First-principles data

* ordered Rb0.5Na0.5RuO4 (space group P2/c, no. 13): r²SCAN m_e* at 6° from [101] 4.9 mₑ, electron effective mass m_e* along the b direction 8.6 mₑ, m_e* at 16° from [10−1] 16 mₑ
* K2MoBr6 (space group I4/m, no. 87): r²SCAN+U+rVV10 effective mass of electrons in the (001) plane 2.9 mₑ
* Cs2Ag2TiSe4 (space group C222): r²SCAN+rVV10 electron effective mass along the a axis 0.72 mₑ, electron effective mass m_e* along the b direction 0.94 mₑ, electron effective mass m_e* along the c direction 1.1 mₑ
* Sn3As2S6 (space group P-3, no. 147): r²SCAN+rVV10 effective mass of electrons in the (001) plane 0.55 mₑ, electron effective mass m_e* along the c direction 0.50 mₑ
* Mg6ZnMnO8 (space group P4/mmm, no. 123): r²SCAN+U effective mass of electrons in the (001) plane 0.35 mₑ, electron effective mass m_e* along the c direction 0.36 mₑ
* α-LiPrW2O8: r²SCAN m_e* at 13° from [1−1−1] 3.9 mₑ, m_e* at 16° from [101] 6.3 mₑ, conduction-band effective mass 20° off the ac-plane normal 17 mₑ
* Na2Ca2IrO6 (space group C2/m, no. 12): r²SCAN electron effective mass along the a axis 3.5 mₑ, electron effective mass m_e* along the b direction 28 mₑ
* Ag2VO2(PO4) (space group C2/m, no. 12): r²SCAN electron effective mass m_e* along the b direction 1.9 mₑ, electron effective mass along the a axis 25 mₑ
* Y2O2S (space group P63/mmc): r²SCAN effective mass of electrons in the (001) plane 0.62 mₑ, electron effective mass m_e* along the c direction 0.87 mₑ
* K2ZrGe2O7 (space group C2/c, no. 15): r²SCAN electron effective mass along the a axis 0.44 mₑ, electron effective mass m_e* along the b direction 0.49 mₑ, electron effective mass perpendicular to the ab plane 0.68 mₑ
* KLiPO3F·H2O (space group P2_1/c, no. 14): r²SCAN m_e* (8° from a*) 0.57 mₑ, conduction-band effective mass normal to that direction 0.54 mₑ
* NaTlAl2Cl8 (space group R-3, no. 148): r²SCAN+rVV10 effective mass of electrons in the (001) plane 1.7 mₑ, electron effective mass m_e* along the c direction 4.3 mₑ
* NdCuW2O8 (space group P-1, no. 2): r²SCAN m_e* at 12° from [011] 1.0 mₑ, m_e* at 8° from [01−1] 1.4 mₑ, m_e* (8° from a*) 5.7 mₑ
* Rb2USe3S (space group Immm, no. 71): r²SCAN+rVV10 electron effective mass along the a axis 1.6 mₑ, electron effective mass m_e* along the b direction 1.7 mₑ
* C11H17CdCl2N3 (space group P-1, no. 2): r²SCAN+rVV10 electron effective mass along the a axis 5.5 mₑ
* K3BiBr6 (space group P2_1/c, no. 14): r²SCAN+rVV10 electron effective mass m_e* along the b direction 1.1 mₑ, electron effective mass at 2° from the a axis 2.7 mₑ, m_e* at 2° from the ab-plane normal 6.0 mₑ
* Ba2ZnMoN4 (space group Pmmn, no. 59): r²SCAN electron effective mass m_e* along the b direction 0.44 mₑ, electron effective mass along the a axis 0.73 mₑ, electron effective mass m_e* along the c direction 3.6 mₑ
* Fr2RuF6 (space group P-3m1, no. 164): r²SCAN effective mass of electrons in the (001) plane 40 mₑ
* La(CN2)F (space group P2_1/m, no. 11): r²SCAN electron effective mass at 2° from the a axis 1.3 mₑ, electron effective mass m_e* along the b direction 1.4 mₑ, m_e* at 2° from the ab-plane normal 1.9 mₑ
* C10H10Cl6CoN2 (space group P-1, no. 2): r²SCAN+rVV10 conduction-band effective mass 8° off the ac-plane normal 9.2 mₑ, electron effective mass at 8° from the a axis 15 mₑ
* CsMgScS3 (space group Cmcm): r²SCAN+rVV10 electron effective mass m_e* along the c direction 0.63 mₑ, electron effective mass along the a axis 0.83 mₑ
* NpV2O6 (space group C2/m): r²SCAN+U m_e* at 5° from the ab-plane normal 3.6 mₑ, electron effective mass at 5° from the a axis 8.9 mₑ, electron effective mass m_e* along the b direction 13 mₑ
* post-aragonite SrCO3: r²SCAN electron effective mass m_e* along the c direction 2.4 mₑ, electron effective mass along the a axis 2.9 mₑ, electron effective mass m_e* along the b direction 3.3 mₑ
* K5Hf2F13 (space group C2/m, no. 12): r²SCAN electron effective mass at 17° from the a axis 0.63 mₑ, conduction-band effective mass normal to that direction 0.65 mₑ
* LiAgCo2F8 (space group Cmmm, no. 65): r²SCAN+U electron effective mass along the a axis 0.28 mₑ
* C8H20N6O4S2 (space group P-1, no. 2): r²SCAN+rVV10 m_e* at 17° from [1−10] 3.4 mₑ, electron effective mass at 19° from the a axis 4.7 mₑ
* Ca3MoN4 (space group Pnma, no. 62): r²SCAN electron effective mass m_e* along the c direction 0.46 mₑ, electron effective mass along the a axis 1.2 mₑ, electron effective mass m_e* along the b direction 2.7 mₑ
* Pb2CdO2IBr (space group Cm): r²SCAN+rVV10 electron effective mass at 6° from the a axis 0.31 mₑ, electron effective mass m_e* along the b direction 0.38 mₑ, m_e* at 6° from the ab-plane normal 2.2 mₑ
* C8H16B2CaN4 (space group Ccce, no. 68): r²SCAN+rVV10 electron effective mass along the a axis 1.7 mₑ, electron effective mass m_e* along the b direction 7.9 mₑ, electron effective mass m_e* along the c direction 8.1 mₑ
* BaAu(HF2)F4 (space group P-1, no. 2): r²SCAN m_e* at 11° from [110] 3.1 mₑ, m_e* at 10° from [101] 3.5 mₑ
* bismite (Bi2O3): r²SCAN m_e* at 3° from the ab-plane normal 0.54 mₑ, electron effective mass at 3° from the a axis 0.80 mₑ, electron effective mass m_e* along the b direction 1.4 mₑ
* KLiPa2S5 (space group I4/mcm): r²SCAN effective mass of electrons in the (001) plane 7.1 mₑ, electron effective mass m_e* along the c direction 9.2 mₑ